{"formula": "TaNb2Se6H3", "sg": "Cm", "xc": "SevenNet-0+D3(BJ) (machine-learned potential)", "bulk modulus [GPa]": 74}
{"formula": "Ti4AgBi", "sg": "Cmmm", "xc": "DFT (r2SCAN)", "bulk modulus [GPa]": 105}
{"formula": "CsAg₃Br₄", "sg": "Pm-3m, cubic", "xc": "PET-OMAD-S (machine-learned potential)", "bulk modulus [GPa]": 28}
{"formula": "NbMoGaC", "sg": "P-3m1", "xc": "DFT (r2SCAN)", "bulk modulus [GPa]": 196}
{"formula": "NiRuZnGa", "sg": "Pmmm, orthorhombic", "xc": "DFT (r2SCAN)", "bulk modulus [GPa]": 196}
{"formula": "ordered AlSb₀.₁₂₅P₀.₈₇₅", "sg": "F-43m, cubic", "xc": "DFT (r2SCAN)", "bulk modulus [GPa]": 84}
{"formula": "ScHfRh", "sg": "P4/nmm, tetragonal", "xc": "DFT (r2SCAN)", "bulk modulus [GPa]": 118}
{"formula": "SrLaAuTe2Se", "sg": "Cmcm", "xc": "r2SCAN+rVV10", "bulk modulus [GPa]": 47}